* MoMn5 (F-43m): r2SCAN unscreened plasma energy of free electrons 2.59 eV, lowest plasmon 10.38 eV, plasmonic quality −ε1/ε2 at 633 nm 0.06, sunlight absorbed by an opaque piece 36 %, daylight through a 10 nm film 13 %, mean interband ε2 from 800 to 2500 nm 53
* Y4IrCu3 (Pmm2): r2SCAN unscreened plasma energy of free electrons 3.47 eV, least unscreened plasma energy over polarisations 2.15 eV, lowest plasmon 12.50 eV, plasmonic quality −ε1/ε2 at 633 nm 0.39, sunlight absorbed by an opaque piece 39 %, daylight through a 10 nm film 32 %
* ZrCuIn (P63mc): r2SCAN unscreened plasma energy of free electrons 2.24 eV, least unscreened plasma energy over polarisations 1.80 eV, lowest plasmon 13.15 eV, sunlight absorbed by an opaque piece 48 %, daylight through a 10 nm film 24 %, width of hyperbolic range 0.00 eV
* CaMg3Ge2 (C2/m): r2SCAN unscreened plasma energy of free electrons 2.04 eV, least unscreened plasma energy over polarisations 1.61 eV, lowest plasmon 12.97 eV, sunlight absorbed by an opaque piece 48 %, daylight through a 10 nm film 16 %, width of hyperbolic range 0.00 eV
* Hf2TiP2 (P4/mbm): r2SCAN unscreened plasma energy of free electrons 2.63 eV, least unscreened plasma energy over polarisations 2.50 eV, lowest plasmon 19.86 eV, sunlight absorbed by an opaque piece 44 %, daylight through a 10 nm film 29 %, width of hyperbolic range 0.00 eV
* PtGeTe (Pmn21): r2SCAN unscreened plasma energy of free electrons 2.13 eV, least unscreened plasma energy over polarisations 1.78 eV, lowest plasmon 19.00 eV, interband onset 0.50 eV, sunlight absorbed by an opaque piece 49 %, daylight through a 10 nm film 17 %
* hafnium trichloride (HfCl3) (P63/mcm): r²SCAN+rVV10 unscreened plasma energy of free electrons 2.93 eV, least unscreened plasma energy over polarisations 0.34 eV, lowest plasmon 2.57 eV, interband onset 0.52 eV, width of clear window above plasmon 2.95 eV, sunlight absorbed by an opaque piece 68 %
* Ba2Au6ZnBi (C2/m): r2SCAN unscreened plasma energy of free electrons 3.41 eV, least unscreened plasma energy over polarisations 2.08 eV, lowest plasmon 8.77 eV, plasmonic quality −ε1/ε2 at 633 nm 0.46, sunlight absorbed by an opaque piece 40 %, daylight through a 10 nm film 31 %
* VFe2Pd (P4/mmm): r2SCAN unscreened plasma energy of free electrons 4.34 eV, least unscreened plasma energy over polarisations 4.29 eV, lowest plasmon 10.88 eV, sunlight absorbed by an opaque piece 39 %, daylight through a 10 nm film 12 %, width of hyperbolic range 0.00 eV
* In4Ga5 (I4/mmm): r2SCAN unscreened plasma energy of free electrons 9.20 eV, least unscreened plasma energy over polarisations 8.99 eV, lowest plasmon 12.25 eV, plasmonic quality −ε1/ε2 at 633 nm 2.4, sunlight absorbed by an opaque piece 9 %, daylight through a 10 nm film 10 %
* HfTiC (C2/m): r2SCAN unscreened plasma energy of free electrons 3.24 eV, least unscreened plasma energy over polarisations 2.47 eV, lowest plasmon 17.87 eV, plasmonic quality −ε1/ε2 at 633 nm 0.02, sunlight absorbed by an opaque piece 49 %, daylight through a 10 nm film 35 %
* PdIn2 (Fddd): r2SCAN unscreened plasma energy of free electrons 5.31 eV, least unscreened plasma energy over polarisations 4.88 eV, lowest plasmon 12.29 eV, plasmonic quality −ε1/ε2 at 633 nm 0.59, sunlight absorbed by an opaque piece 29 %, daylight through a 10 nm film 22 %
* Hf5Co4 (C2/m): r2SCAN unscreened plasma energy of free electrons 3.11 eV, least unscreened plasma energy over polarisations 2.63 eV, lowest plasmon 16.99 eV, plasmonic quality −ε1/ε2 at 633 nm 0.00, sunlight absorbed by an opaque piece 40 %, daylight through a 10 nm film 18 %
* Y4RuCu2In (R-3m): r2SCAN unscreened plasma energy of free electrons 3.77 eV, least unscreened plasma energy over polarisations 3.11 eV, lowest plasmon 12.29 eV, sunlight absorbed by an opaque piece 44 %, daylight through a 10 nm film 32 %, width of hyperbolic range 0.00 eV
* NiPd2AuAl4 (R-3m): r2SCAN unscreened plasma energy of free electrons 7.62 eV, least unscreened plasma energy over polarisations 7.52 eV, lowest plasmon 17.75 eV, sunlight absorbed by an opaque piece 32 %, daylight through a 10 nm film 32 %, width of hyperbolic range 0.00 eV
* Ti6NiAl2 (P-62m): r2SCAN unscreened plasma energy of free electrons 3.42 eV, least unscreened plasma energy over polarisations 1.56 eV, lowest plasmon 5.36 eV, sunlight absorbed by an opaque piece 43 %, daylight through a 10 nm film 24 %, width of hyperbolic range 0.00 eV
* UNi2P2 (I4/mmm): r2SCAN unscreened plasma energy of free electrons 2.36 eV, lowest plasmon 17.73 eV, plasmonic quality −ε1/ε2 at 633 nm 0.11, sunlight absorbed by an opaque piece 45 %, daylight through a 10 nm film 29 %, mean interband ε2 from 800 to 2500 nm 41
* AuAsTe (Ima2): r²SCAN+rVV10 unscreened plasma energy of free electrons 4.24 eV, least unscreened plasma energy over polarisations 2.36 eV, lowest plasmon 17.21 eV, sunlight absorbed by an opaque piece 47 %, width of hyperbolic range 0.00 eV
* ZrTi2Ru3 (P4/mmm): r2SCAN unscreened plasma energy of free electrons 4.52 eV, least unscreened plasma energy over polarisations 4.39 eV, lowest plasmon 11.30 eV, sunlight absorbed by an opaque piece 43 %, daylight through a 10 nm film 12 %, width of hyperbolic range 0.00 eV
* LaFeCo3B (P6/mmm): r2SCAN unscreened plasma energy of free electrons 3.14 eV, least unscreened plasma energy over polarisations 2.39 eV, lowest plasmon 11.83 eV, sunlight absorbed by an opaque piece 42 %, daylight through a 10 nm film 18 %, width of hyperbolic range 0.00 eV
* Sc2Mg2Ag2AuIn (P-4m2): r2SCAN unscreened plasma energy of free electrons 4.58 eV, least unscreened plasma energy over polarisations 4.35 eV, lowest plasmon 11.56 eV, plasmonic quality −ε1/ε2 at 633 nm 0.45, sunlight absorbed by an opaque piece 40 %, daylight through a 10 nm film 43 %
* CaIn2Sb (P4/mmm): r²SCAN+rVV10 unscreened plasma energy of free electrons 6.37 eV, least unscreened plasma energy over polarisations 6.08 eV, lowest plasmon 11.89 eV, plasmonic quality −ε1/ε2 at 633 nm 0.94, sunlight absorbed by an opaque piece 24 %, daylight through a 10 nm film 23 %
* Sr2Pd4Sn3As (P-4m2): r2SCAN unscreened plasma energy of free electrons 4.38 eV, least unscreened plasma energy over polarisations 2.59 eV, lowest plasmon 11.56 eV, plasmonic quality −ε1/ε2 at 633 nm 1.0, sunlight absorbed by an opaque piece 34 %, daylight through a 10 nm film 48 %
* Pd4Au5Ga (C2/m): r2SCAN unscreened plasma energy of free electrons 5.65 eV, least unscreened plasma energy over polarisations 5.21 eV, plasmonic quality −ε1/ε2 at 633 nm 0.50, sunlight absorbed by an opaque piece 34 %, daylight through a 10 nm film 29 %, width of hyperbolic range 0.00 eV
* TiRhPdCu (F-43m): r2SCAN unscreened plasma energy of free electrons 3.44 eV, lowest plasmon 9.42 eV, sunlight absorbed by an opaque piece 40 %, daylight through a 10 nm film 16 %, mean interband ε2 from 800 to 2500 nm 44
* Ni6Ge2Si (P-62m): r2SCAN unscreened plasma energy of free electrons 3.58 eV, least unscreened plasma energy over polarisations 3.30 eV, lowest plasmon 19.31 eV, sunlight absorbed by an opaque piece 44 %, daylight through a 10 nm film 21 %, width of hyperbolic range 0.00 eV
* Pd4AuAs (C2/m): r2SCAN unscreened plasma energy of free electrons 3.71 eV, least unscreened plasma energy over polarisations 3.00 eV, plasmonic quality −ε1/ε2 at 633 nm 0.26, sunlight absorbed by an opaque piece 37 %, daylight through a 10 nm film 24 %, width of hyperbolic range 0.00 eV
* Ca2MgZn2 (Immm): r2SCAN unscreened plasma energy of free electrons 5.05 eV, least unscreened plasma energy over polarisations 3.81 eV, lowest plasmon 10.31 eV, plasmonic quality −ε1/ε2 at 633 nm 2.1, sunlight absorbed by an opaque piece 22 %, daylight through a 10 nm film 47 %
* Rh3ZnIn3 (R-3m): r2SCAN unscreened plasma energy of free electrons 3.95 eV, lowest plasmon 12.30 eV, plasmonic quality −ε1/ε2 at 633 nm 0.45, sunlight absorbed by an opaque piece 39 %, daylight through a 10 nm film 30 %, width of hyperbolic range 0.00 eV
* MoBe12 (I4/mmm): r2SCAN unscreened plasma energy of free electrons 4.14 eV, least unscreened plasma energy over polarisations 3.66 eV, lowest plasmon 20.41 eV, plasmonic quality −ε1/ε2 at 633 nm 0.27, sunlight absorbed by an opaque piece 44 %, daylight through a 10 nm film 38 %
* Zr6ZnTe2 (P-62m): r2SCAN unscreened plasma energy of free electrons 2.02 eV, least unscreened plasma energy over polarisations 1.80 eV, lowest plasmon 17.36 eV, sunlight absorbed by an opaque piece 43 %, daylight through a 10 nm film 23 %, width of hyperbolic range 0.00 eV
* Hf4Zr4In3 (Immm): r2SCAN unscreened plasma energy of free electrons 2.85 eV, least unscreened plasma energy over polarisations 1.35 eV, lowest plasmon 15.66 eV, plasmonic quality −ε1/ε2 at 633 nm 0.01, sunlight absorbed by an opaque piece 44 %, daylight through a 10 nm film 24 %